First-principles data

RuP (Pnma) by DFT (r2SCAN) -> frequency of the highest phonon mode 470 1/cm, phonon band centre 249 1/cm, θ_D (from mean phonon frequency) 478 K, width of the largest phonon bandgap 0 1/cm, zero-point energy (ZPE) 46.4 meV atom⁻¹, isochoric specific heat capacity (298 K) 0.329 kJ/(kg K)
Ba₂CrF₆ (Cmce) by r2SCAN+U -> mean Ba Bader volume 23.4 Å3, mean Cr Bader volume 10.4 Å3, mean F Bader volume 14.0 Å3
YSb (100)/SrAgP (101̄4) interface by r2SCAN+rVV10 -> shortest interatomic distance across the interface 2.83 Å, interfacial dipole 0.94 eV
V₂CuAl (I4/mmm) by PET-OMAD-S (machine-learned potential) -> lowest zone-centre optic mode frequency (negative when imaginary) 194.0 1/cm
Y₄HfZr₃O₁₄ (R3̄m), +3% biaxial strain in (0001), no Poisson relaxation by DFT (r2SCAN) -> computed direct band gap 3.611 eV
Hf₂Zr₃Ni₂ (C2/m) by DFT (r2SCAN) -> unscreened intraband plasma energy 2.74 eV, lowest of the three principal unscreened plasma energies 2.44 eV, lowest bulk plasmon energy 16.35 eV, Q_LSP (−ε′/ε″) at 633 nm 0.01, solar-weighted absorptance of an optically thick sample 41 %, visible light transmission (VLT) through a 10 nm film 20 %
Dy₂HgO₄ (C2/m) by hybrid DFT (HSE06) (remark: 4f levels left out) -> computed bandgap energy 3.7 eV
ZrMo2O8 (P-3m1) by RS-DDH -> computed bandgap energy 5.7 eV
Na2CmF6 (P-3) by DFT (r2SCAN) -> absolute difference between majority- and minority-spin VBM energies 0.73 eV, E_CBM(opposite spin) − E_CBM 3.07 eV
Ru₃PtAl₄ (Pmmm) by DFT (r2SCAN) -> intensity reflection coefficient at 450 nm 42 %, intensity reflection coefficient at 550 nm 39 %, intensity reflection coefficient at 633 nm 37 %, intensity reflection coefficient at 650 nm 37 %
CoSi (100) on orthorhombic perovskite BaTiO₃ (100) by r2SCAN+rVV10 with HSE06 band edges (remark: this method failed a lab check: a barrier's change between two metals on one substrate) -> E_c − E_F at the interface 0.29 eV, E_F − E_v at the interface 3.23 eV
eulytite-type BGO by AM05 -> bulk elastic modulus 49 GPa
Rb₂K₂SeS (Pmn2₁), -0.5% biaxial strain parallel to (010) by DFT (PBEsol) -> lowest zone-centre optic mode frequency (negative when imaginary) 46.77 1/cm, mean electronic dielectric constant ε_∞ 3.705, isotropically averaged refractive index n(λ → ∞) 1.925
InBr2Cl (Cm) by r2SCAN+rVV10 -> formation energy per atom -1.2 eV/atom
ZnBeSnSiN4 (Pc), (110) surface by DFT (r2SCAN) (remark: may be polar) -> γ_surf 1.8 J/m^2
Rb₂NaAl₆F₂₁ (C2), Al_Na defect, defect formation energy minimized over growth conditions by r2SCAN with HSE06 band edges (remark: further charges may be stable; By its imaginary polar vibration the perfect crystal would distort at 0 K, and these numbers are for the undistorted form) -> formation energy at the VBM for charge state +2 -12.13 eV, formation energy at the VBM for charge state +1 -4.18 eV, formation energy at the VBM for charge state 0 3.04 eV
InGaCrF₆ (C2) by r2SCAN+U -> ΔE_hull 84 meV atom⁻¹, theoretical density 3.90 g cm⁻³
WCoNi₂Al₄ (P4/mmm) by PET-OMat-S (machine-learned potential) (remark: doubtful: it relaxed to a cell whose proportions differ from the given one's by over 8%; without LO-TO splitting) -> highest-frequency Γ mode without LO–TO splitting 365 1/cm
ScIn₃C₃ (P6₃/mmc) by SCAN+rVV10 -> computed direct band gap 0.542 eV
Ba₆Zn₇F₂₆ (C2/m) by hybrid DFT (HSE06) -> computed bandgap energy 7.0 eV
ZnAu2SiTe4 (I-42m) by r2SCAN+rVV10 -> formation energy per atom -0.1 eV/atom
BaBi₂Sb (P4/mmm) by r2SCAN+rVV10 -> unscreened intraband plasma energy 6.38 eV, lowest of the three principal unscreened plasma energies 6.26 eV, lowest bulk plasmon energy 11.13 eV, Q_LSP (−ε′/ε″) at 633 nm 1.3, solar-weighted absorptance of an optically thick sample 24 %, visible light transmission (VLT) through a 10 nm film 30 %
Sc3Ru2Zn (P4/mmm) by DFT (r2SCAN) -> formation energy per atom -0.6 eV/atom
Zr₅Ga₄ (P6₃/mcm), Pb_Ga defect (8-fold site), 1/16 substitution by TM (remark: doubtful: it includes the strain energy of another functional's geometry) -> ΔE_sub 1.7 eV
SrCaAuAl (Amm2), (110) surface, 10.9 Å film by hybrid DFT (HSE06) (remark: doubtful: it includes the strain energy of another functional's geometry) -> γ_surf 0.6 J/m^2
TaNb₂MoAs₄ (P1) by DFT (r2SCAN) -> electronic density of states near the Fermi level (within about 0.4 eV) 0.381 states/eV per atom, Hill shear modulus 102.4 GPa, Young's modulus (Voigt–Reuss–Hill average) 258.5 GPa, energy of mixing ΔE_mix (reference states: NbMoAs₂ and TaNbAs₂, both in space group Pc) 2.096 meV atom⁻¹, Poisson's ratio ν_H in the Hill approximation 0.262, longitudinal sound velocity v_l (polycrystalline) 5.864 km s⁻¹
Zr3Cu4Ga4 (Immm) by DFT (r2SCAN) -> mean interband ε″ (800–2500 nm) 37
Zn₃BeTe₄ (I4̄2m), Al_Zn defect, Wyckoff 4d, x = 0, y = 0.5, z = 0.25, most favourable chemical potentials for this defect by r2SCAN+rVV10 with HSE06 band edges -> formation energy at the VBM for charge state +1 -0.84 eV, formation energy at the VBM for charge state 0 1.61 eV, formation energy at the VBM for charge state -1 3.71 eV, formation energy at the VBM for charge state -2 6.66 eV, formation energy at the VBM for charge state -3 9.06 eV
monolayer WSe2 on Pt(111) by r2SCAN+rVV10 -> work of separation without relaxation 0.931 J/m^2, equilibrium interlayer distance d_eq 2.628 Å, contact work function 5.859 eV, vacuum level shift on adding the 2D layer -1.197 eV
HfZr₂Pd₄Sb₄ (Pm) by DFT (r2SCAN) -> mean Hf Bader volume 15.5 Å3, mean Zr Bader volume 15.3 Å3, mean Pd Bader volume 19.9 Å3, mean Sb Bader volume 26.1 Å3
HfTiMoNi (P4mm) by DFT (r2SCAN) -> computed band gap with SOC 0.00 eV
alpha-gallium orthoarsenate, Si_Ga defect by r2SCAN with HSE06 band edges -> N_unpaired (q = +1) 0.00, N_unpaired (q = 0) 1, N_unpaired (q = -1) 0.00